Al3BiTe2 (I4/mmm), on the lattice of In3BiTe2 | optB88-vdW | DOS within ~0.2 eV of EF: 0.455 states/eV per atom
amorphous C69N13Si11O7 at 3.003 g/cm³ | r2SCAN+rVV10 (remark: a learned potential made the glass; the glass is under strong stress; the alloy has partly unmixed; this method failed its lab check; its conductivities tend to be low) | thermal conductivity (Allen-Feldman, 100 K): 0.422 W/(m K) | thermal conductivity (Allen-Feldman, 150 K): 0.772 W/(m K) | thermal conductivity (Allen-Feldman, 200 K): 1.11 W/(m K) | thermal conductivity (Allen-Feldman, 250 K): 1.40 W/(m K) | thermal conductivity (Allen-Feldman, 400 K): 2.01 W/(m K) | thermal conductivity (Allen-Feldman, 500 K): 2.25 W/(m K)
Cl5 F1 Re1 Tl2 (I4mm, no. 107) | r2SCAN+rVV10 | m* of holes parallel to the (001) plane: 3.8 m_e | hole eff. mass (c direction): 2.2 m_e
F2 O12 Sr3 Ta4 (R-3m, no. 166) | r2SCAN | formation energy per atom: -3.41 eV per atom